Calculated properties

| compound | space group | system | functional | remark | result |
|---|---|---|---|---|---|
| YTe5 | Cmcm | - | r2SCAN+rVV10 | - | real dielectric function ε_1(633 nm) -3.3; imaginary permittivity ε″ at 633 nm 7.6 |
| Al2VO(BO3)2 | R32 | - | HSE06 | - | calculated E_g 3.63 eV |
| RhSbTe | Pca21 | - | r2SCAN | - | electron effective mass m* 1.00 m_0 |
| europium germanide EuGe | Cmcm | - | r2SCAN | - | interband contribution to ε_2 at 0.5 eV 22; interband contribution to ε_2 at 0.75 eV 16; interband contribution to ε_2 at 1 eV 12; interband contribution to ε_2 at 1.25 eV 9.1; interband contribution to ε_2 at 1.5 eV 8.7; interband contribution to ε_2 at 2 eV 9.5 |
| magnesium cobalt palladium oxide MgCoPdO4 | Imma | - | r2SCAN+U | - | net spin moment 0.00 μ_B/atom |
| cesium manganese bromide Cs2MnBr4 | I4/mmm | constrained to the Cs2MnCl4 lattice | r2SCAN+rVV10 | - | net spin moment 0.71 μ_B/atom |
| cesium chromium nitride CsCrN2 | Fd-3m | double counting: fixed, bands: r2scan, kelvin: 600 | r2SCAN+DMFT at 600 K with a fixed double counting | - | magnetic-ion contribution to the states at the poorer edge of the DMFT gap (0 if there is no gap or a wide band sets it) 0.00 % |
| ScHf5Nb2Mn8Fe3 | P-6m2 | - | r2SCAN | - | D_calc 9.50 g/cc; formation energy with respect to competing phases 51 meV atom⁻¹; E_coh 4.79 eV atom⁻¹; DOS at the Fermi level 0.69 per eV per atom |
| ScPaSe4 | C2/m | - | r2SCAN+rVV10 shifted to the HSE06 gap | - | refractive index n for 589 nm light polarised nearly normal to the b–c plane 2.64; refractive index along the b axis at 589 nm 3.16; refractive index at 589 nm at 3° to the c axis 3.27 |
| Ba2LuAsO6 | Fm-3m | - | r2SCAN | - | average electronic part of the relative permittivity 4.209; isotropically averaged refractive index n(λ → ∞) 2.052; signed birefringence (n_ε − n_ω) 0.000 |
| La-Mg-Tl-In compound La3Mg3TlIn2 | P-62m | - | r2SCAN | - | ΔH_f -0.52 eV atom⁻¹ |
| Ir-Pd-Pt compound IrPd4Pt4 | I4/mmm | - | r2SCAN | - | magnitude of m_s(Ir) with SOC 0.32 μB; magnitude of m_s(Pd) with SOC 0.15 μB; magnitude of m_s(Pt) with SOC 0.14 μB; net μ_spin (SOC) 1.44 μB per formula unit |
| iron phosphide Fe7P4 | P-6m2 | - | r2SCAN | - | largest local spin moment inside an integration sphere 3.19 μB |
| zinc chromium nitride Zn2CrN3 | Cmc21 | absolute temperature 300 K | r2SCAN | - | Λ_median of heat-carrying phonons 220 nm; v_median of heat-carrying phonons 3.2 km/s; τ_median of heat-conducting phonons 56 ps |
| francium lithium molybdenum oxide FrLiMoO4 | F-43m | - | HSE06 | - | calculated minimum direct band gap 5.94 eV; calculated E_g^SOC 5.94 eV |
| potassium silver protactinium selenide KAgPaSe3 | Cmcm | - | r2SCAN+rVV10 shifted to the HSE06 gap | - | calculated blueshift of the absorption onset from the bandgap 0.13 eV; E_onset (direct absorption, α = 10/μm) 4.12 eV; direct absorption coefficient at 589 nm 0.00 per μm; theoretical maximum power conversion efficiency of a 0.5 μm thick solar cell from direct absorption 9.9 % |
| Ti-Mo-Ga compound Ti3MoGa4 | I4/mmm | - | PBEsol | - | ΔH_f -0.41 eV atom⁻¹ |
| Ti-Ta-Ru compound Ti4TaRu5 | P4/mmm | - | PBEsol | without LO-TO splitting | highest-frequency Γ mode without LO–TO splitting 357 cm⁻¹ |
| La-Rh-Pd-In compound LaRhPdIn | P-6m2 | - | r2SCAN | metallic, and in good metals electrons carry most of the heat | Pugh's ductility index (B/G) 3.00; P-wave velocity V_P 3.71 km/s; transverse sound velocity 1.78 km/s; mean sound speed 2.00 km/s; θ_D 214 K; amorphous limit of the lattice thermal conductivity 0.52 W/m·K |
| AlAsO4 | Pbcn | - | HSE06 | - | calculated E_g 2.76 eV |
| NiAs-type ScTe | - | (10-10)-oriented surface | the study of adsorption in HSE06 (starting from r2SCAN+rVV10's structures) | - | hydrogen adsorption energy calculated with the HSE06 hybrid functional -0.98 eV; HSE06 adsorption energy of CH3 -0.20 eV; HSE06 adsorption energy difference E_ads(H) − E_ads(CH3) -0.78 eV |
| Zn-Pd-Cu compound ZnPd2Cu | Fm-3m | biaxial ε_∥ = -1.6%, (110) plane | r2SCAN | - | volume 13.3 Å3/atom |
| Fe(TeO3)F | P21/c | (011)-oriented surface, outermost layer F, subsurface F and TeO, from the bulk band edges | HSE06 | - | conduction band minimum below the vacuum level 5.13 eV |
| Zr-Mn-Rh compound Zr2MnRh | P4/mmm | - | r2SCAN+SOC | - | local orbital moment on Rh for spin quantisation along the c axis 0.028 μB |